First-principles data

formula, symmetry, method, reflectance at a wavelength of 450 nm [%], reflectance at a wavelength of 550 nm [%], reflectance at a wavelength of 633 nm [%], reflectance at a wavelength of 650 nm [%]
PtY6Se2S3, "C2/m, no. 12", DFT (r2SCAN), 18, 42, 55, 56
Ca3TiTa3N8, R-3m, DFT (r2SCAN), 34, 29, 23, 22